Simulation summary

Compound	Symmetry	Functional	Remark	Result
lithium scandium hafnium nitride LiScHf2N4	I-4m2, #119	r2SCAN meta-GGA	-	volume of the unit cell (16 atoms) 178.9 Å³
AgIn2SbTe2	I-4m2, #119	LAK	-	volume of the conventional unit cell (12 atoms) 442.3 Å³; volume per atom 36.86 Å³
intermetallic WCo2	P-3m1, #164	DFT (PBE)	doubtful	cell volume V 37.54 Å³; number of formula units Z 1; volume per atom 12.51 Å³
Sr4Zr4O11	Pm	r2SCAN meta-GGA	-	volume of the unit cell 278.5 Å³; number of atoms in the cell 19